DFT results

We ran r2SCAN shifted to the HSE06 gap on PrCuO2 (space group R-3m, no. 166) (remark: 4f levels left out) and found that its photon energy at which the direct absorption coefficient reaches 1 μm⁻¹ is 3.83 eV, its calculated absorption edge offset above Eg is 0.12 eV, its photon energy at which the direct absorption coefficient reaches 10 μm⁻¹ is 4.02 eV, its α_dir(589 nm) is 0.00 per μm and its theoretical maximum power conversion efficiency of a 0.5 μm thick solar cell from direct absorption is 0.2 %.

We ran r2SCAN shifted to the HSE06 gap on MgWO4 (magnesium wolframate) (space group Pbcn, no. 60) and found that its photon energy at which the direct absorption coefficient reaches 1 μm⁻¹ is 4.48 eV, its calculated absorption edge offset above Eg is 0.04 eV, its photon energy at which the direct absorption coefficient reaches 10 μm⁻¹ is 4.84 eV, its α_dir(589 nm) is 0.00 per μm and its theoretical maximum power conversion efficiency of a 0.5 μm thick solar cell from direct absorption is 0.0 %.

We ran r2SCAN shifted to the HSE06 gap + spin-orbit coupling on BaPbSiS4 (space group P21/m, no. 11) and found that its photon energy at which the direct absorption coefficient reaches 1 μm⁻¹ is 3.14 eV, its calculated absorption edge offset above Eg is 0.16 eV, its photon energy at which the direct absorption coefficient reaches 10 μm⁻¹ is 3.35 eV, its α_dir(589 nm) is 0.00 per μm and its theoretical maximum power conversion efficiency of a 0.5 μm thick solar cell from direct absorption is 3.4 %.

When C10H7O5W (space group P-1, no. 2) is calculated with r2SCAN+rVV10 shifted to the HSE06 gap, the photon energy at which the direct absorption coefficient reaches 1 μm⁻¹ is 2.84 eV, the calculated absorption edge offset above Eg is 0.02 eV, the photon energy at which the direct absorption coefficient reaches 10 μm⁻¹ is 2.94 eV, the α_dir(589 nm) is 0.00 per μm and the theoretical maximum power conversion efficiency of a 0.5 μm thick solar cell from direct absorption is 5.0 %.

When C18H10Cl2N4O4 (space group P-1, no. 2) is calculated with r2SCAN+rVV10 shifted to the HSE06 gap, the photon energy at which the direct absorption coefficient reaches 1 μm⁻¹ is 4.47 eV, the calculated absorption edge offset above Eg is 0.47 eV, the photon energy at which the direct absorption coefficient reaches 10 μm⁻¹ is 4.55 eV, the α_dir(589 nm) is 0.00 per μm and the theoretical maximum power conversion efficiency of a 0.5 μm thick solar cell from direct absorption is 0.0 %.

When K2TlPaF8 (space group I-4m2) is calculated with r2SCAN shifted to the HSE06 gap, the photon energy at which the direct absorption coefficient reaches 1 μm⁻¹ is 4.54 eV, the calculated absorption edge offset above Eg is 0.04 eV, the photon energy at which the direct absorption coefficient reaches 10 μm⁻¹ is 4.57 eV, the α_dir(589 nm) is 0.00 per μm and the theoretical maximum power conversion efficiency of a 0.5 μm thick solar cell from direct absorption is 0.0 %.

When Yb(H2PO2)3 (space group C2/m, no. 12) is calculated with r2SCAN+rVV10 shifted to the HSE06 gap, the photon energy at which the direct absorption coefficient reaches 1 μm⁻¹ is 4.98 eV, the calculated absorption edge offset above Eg is 0.17 eV, the photon energy at which the direct absorption coefficient reaches 10 μm⁻¹ is 10.25 eV, the α_dir(589 nm) is 0.00 per μm and the theoretical maximum power conversion efficiency of a 0.5 μm thick solar cell from direct absorption is 0.0 %.

When Na2LiOCl (space group P4/mmm) is calculated with r2SCAN shifted to the HSE06 gap, the photon energy at which the direct absorption coefficient reaches 1 μm⁻¹ is 4.60 eV, the calculated absorption edge offset above Eg is 0.04 eV, the photon energy at which the direct absorption coefficient reaches 10 μm⁻¹ is 5.53 eV, the α_dir(589 nm) is 0.00 per μm and the theoretical maximum power conversion efficiency of a 0.5 μm thick solar cell from direct absorption is 0.0 %.

We ran r2SCAN shifted to the HSE06 gap on Ca5AsN5 (space group Pbcm, no. 57) and found that its photon energy at which the direct absorption coefficient reaches 1 μm⁻¹ is 3.09 eV, its calculated absorption edge offset above Eg is 0.22 eV, its photon energy at which the direct absorption coefficient reaches 10 μm⁻¹ is 3.64 eV, its α_dir(589 nm) is 0.00 per μm and its theoretical maximum power conversion efficiency of a 0.5 μm thick solar cell from direct absorption is 4.0 %.

We ran r2SCAN+U shifted to the HSE06 gap on CsVOF3 (space group Pbam, no. 55) and found that its photon energy at which the direct absorption coefficient reaches 1 μm⁻¹ is 4.34 eV, its calculated absorption edge offset above Eg is 0.00 eV, its photon energy at which the direct absorption coefficient reaches 10 μm⁻¹ is 5.76 eV, its α_dir(589 nm) is 0.00 per μm and its theoretical maximum power conversion efficiency of a 0.5 μm thick solar cell from direct absorption is 0.0 %.

When K5TcO4Cl2 (space group Amm2) is calculated with r2SCAN shifted to the HSE06 gap, the photon energy at which the direct absorption coefficient reaches 1 μm⁻¹ is 2.80 eV, the calculated absorption edge offset above Eg is 0.01 eV, the photon energy at which the direct absorption coefficient reaches 10 μm⁻¹ is 5.85 eV, the α_dir(589 nm) is 0.00 per μm and the theoretical maximum power conversion efficiency of a 0.5 μm thick solar cell from direct absorption is 6.4 %.

We ran r2SCAN+rVV10 shifted to the HSE06 gap on Rb4Ce3ScS8 (space group R-3m, no. 166) and found that its photon energy at which the direct absorption coefficient reaches 1 μm⁻¹ is 2.90 eV, its calculated absorption edge offset above Eg is 0.14 eV, its photon energy at which the direct absorption coefficient reaches 10 μm⁻¹ is 5.22 eV, its α_dir(589 nm) is 0.00 per μm and its theoretical maximum power conversion efficiency of a 0.5 μm thick solar cell from direct absorption is 5.4 %.

We ran r2SCAN shifted to the HSE06 gap on tondiite (Cu3Mg(OH)6Cl2) and found that its photon energy at which the direct absorption coefficient reaches 1 μm⁻¹ is 3.96 eV, its calculated absorption edge offset above Eg is 0.00 eV, its photon energy at which the direct absorption coefficient reaches 10 μm⁻¹ is 4.01 eV, its α_dir(589 nm) is 0.00 per μm and its theoretical maximum power conversion efficiency of a 0.5 μm thick solar cell from direct absorption is 0.0 %.

When KSn2Cl5 (space group I4/mcm) is calculated with r2SCAN+rVV10 shifted to the HSE06 gap, the photon energy at which the direct absorption coefficient reaches 1 μm⁻¹ is 3.84 eV, the calculated absorption edge offset above Eg is 0.10 eV, the photon energy at which the direct absorption coefficient reaches 10 μm⁻¹ is 3.94 eV, the α_dir(589 nm) is 0.00 per μm and the theoretical maximum power conversion efficiency of a 0.5 μm thick solar cell from direct absorption is 0.2 %.

When FrPtIO6 (space group P312) is calculated with r2SCAN shifted to the HSE06 gap, the photon energy at which the direct absorption coefficient reaches 1 μm⁻¹ is 3.89 eV, the calculated absorption edge offset above Eg is 0.10 eV, the photon energy at which the direct absorption coefficient reaches 10 μm⁻¹ is 4.31 eV, the α_dir(589 nm) is 0.00 per μm and the theoretical maximum power conversion efficiency of a 0.5 μm thick solar cell from direct absorption is 0.1 %.

We ran r2SCAN shifted to the HSE06 gap on RbTl(SO4)2 (space group R32, no. 155) and found that its photon energy at which the direct absorption coefficient reaches 1 μm⁻¹ is 4.13 eV, its calculated absorption edge offset above Eg is 0.23 eV, its photon energy at which the direct absorption coefficient reaches 10 μm⁻¹ is 4.30 eV, its α_dir(589 nm) is 0.00 per μm and its theoretical maximum power conversion efficiency of a 0.5 μm thick solar cell from direct absorption is 0.0 %.

We ran r2SCAN shifted to the HSE06 gap on Bi2NpO6 (space group Pnnm, no. 58) and found that its photon energy at which the direct absorption coefficient reaches 1 μm⁻¹ is 3.53 eV, its calculated absorption edge offset above Eg is 0.61 eV, its photon energy at which the direct absorption coefficient reaches 10 μm⁻¹ is 3.69 eV, its α_dir(589 nm) is 0.00 per μm and its theoretical maximum power conversion efficiency of a 0.5 μm thick solar cell from direct absorption is 1.7 %.

When Cs5Br4Cl (space group I4/mmm, no. 139) is calculated with r2SCAN+rVV10 shifted to the HSE06 gap, the photon energy at which the direct absorption coefficient reaches 1 μm⁻¹ is 5.64 eV, the calculated absorption edge offset above Eg is 0.06 eV, the photon energy at which the direct absorption coefficient reaches 10 μm⁻¹ is 6.16 eV, the α_dir(589 nm) is 0.00 per μm and the theoretical maximum power conversion efficiency of a 0.5 μm thick solar cell from direct absorption is 0.0 %.

We ran r2SCAN shifted to the HSE06 gap on ZnScF5 (space group C2/c, no. 15) and found that its photon energy at which the direct absorption coefficient reaches 1 μm⁻¹ is 8.46 eV, its calculated absorption edge offset above Eg is 0.46 eV, its photon energy at which the direct absorption coefficient reaches 10 μm⁻¹ is 8.72 eV, its α_dir(589 nm) is 0.00 per μm and its theoretical maximum power conversion efficiency of a 0.5 μm thick solar cell from direct absorption is 0.0 %.

When RbTlFeCl4 (space group P-1, no. 2) is calculated with r2SCAN+U+rVV10 shifted to the HSE06 gap, the photon energy at which the direct absorption coefficient reaches 1 μm⁻¹ is 3.87 eV, the calculated absorption edge offset above Eg is 0.23 eV, the photon energy at which the direct absorption coefficient reaches 10 μm⁻¹ is 5.58 eV, the α_dir(589 nm) is 0.00 per μm and the theoretical maximum power conversion efficiency of a 0.5 μm thick solar cell from direct absorption is 0.2 %.

When LiHgPO4 (space group I-4) is calculated with r2SCAN shifted to the HSE06 gap, the photon energy at which the direct absorption coefficient reaches 1 μm⁻¹ is 4.50 eV, the calculated absorption edge offset above Eg is 0.81 eV, the photon energy at which the direct absorption coefficient reaches 10 μm⁻¹ is 5.00 eV, the α_dir(589 nm) is 0.00 per μm and the theoretical maximum power conversion efficiency of a 0.5 μm thick solar cell from direct absorption is 0.0 %.

We ran r2SCAN+rVV10 shifted to the HSE06 gap on C9H12N4S2 (space group Fdd2, no. 43) and found that its photon energy at which the direct absorption coefficient reaches 1 μm⁻¹ is 4.34 eV, its calculated absorption edge offset above Eg is 0.16 eV, its photon energy at which the direct absorption coefficient reaches 10 μm⁻¹ is 4.43 eV, its α_dir(589 nm) is 0.00 per μm and its theoretical maximum power conversion efficiency of a 0.5 μm thick solar cell from direct absorption is 0.0 %.

When MnGeO3 (manganese metagermanate) (space group Pmma, no. 51) is calculated with r2SCAN+U shifted to the HSE06 gap, the photon energy at which the direct absorption coefficient reaches 1 μm⁻¹ is 3.45 eV, the calculated absorption edge offset above Eg is 0.82 eV, the photon energy at which the direct absorption coefficient reaches 10 μm⁻¹ is 5.40 eV, the α_dir(589 nm) is 0.00 per μm and the theoretical maximum power conversion efficiency of a 0.5 μm thick solar cell from direct absorption is 3.0 %.

When C7H10F6O3 (space group P21, no. 4) is calculated with r2SCAN+rVV10 shifted to the HSE06 gap, the photon energy at which the direct absorption coefficient reaches 1 μm⁻¹ is 8.40 eV, the calculated absorption edge offset above Eg is 0.49 eV, the photon energy at which the direct absorption coefficient reaches 10 μm⁻¹ is 9.86 eV, the α_dir(589 nm) is 0.00 per μm and the theoretical maximum power conversion efficiency of a 0.5 μm thick solar cell from direct absorption is 0.0 %.